Computed values

- CoRh3Ir12 (P4/mmm, no. 123), Mössbauer signal from 193Ir nuclei: DFT-r2SCAN site-averaged isomer shift δ_IS (rel. to Ir metal) 0.28 mm/s